Computed values

DFT-r2SCAN predicts that tetragonal Cu5Mn2Ba2Ge2As2 (space group I4/mmm, #139) has a volume per atom of 20.7 Å3/atom.

DFT-r2SCAN gives monoclinic InAl2Cu4BS8 (space group C2, #5) ((001) biaxial strain, ε = +0.5%) a calculated bandgap of 1.76 eV.

r2SCAN shifted to the HSE06 gap gives triclinic Au5Er2F21 (space group P-1, #2) (remark: 4f levels left out) a photon energy hν at the 1 per micron onset of direct absorption of 4.17 eV, a calculated absorption onset relative to the band gap of 0.18 eV, a photon energy hν at the 10 per micron onset of direct absorption of 5.80 eV, a coefficient of direct absorption for 589 nm light of 0.00 per μm and an ideal solar cell efficiency η (thickness L = 0.5 μm, direct absorption) of 0.0 %.

DFT-r2SCAN gives tetragonal In2AuIrMg2Li2 (space group P-4m2, #115) a density of states at the Fermi energy including spin-orbit interaction of 0.36 per eV per atom.

DFT-r2SCAN gives LaScZn10 (space group Pmmm) an elastic stiffness constant C11 of 175 GPa, an elastic stiffness constant C12 of 61.9 GPa, an elastic stiffness constant C13 of 46.3 GPa, an elastic stiffness constant C22 of 139 GPa, an elastic stiffness constant C23 of 56.1 GPa and an elastic stiffness constant C33 of 152 GPa.

DFT (LDA) predicts that Y3ScIn4 (space group Im-3m) has a DOS near E_F (about ±0.2 eV) of 0.550 states/eV per atom.

DFT-r2SCAN predicts that hexagonal NiScAs (space group P63mc, #186) has an electron occupation of the 4p subshell per arsenic atom of 4.0 and a normalized first moment of the occupied As 4p projected density of states about E_F of -4.71 eV.

DFT-r2SCAN predicts that cubic CuMgY4 (space group F-43m, #216) has a net spin moment of 0.07 μB/atom.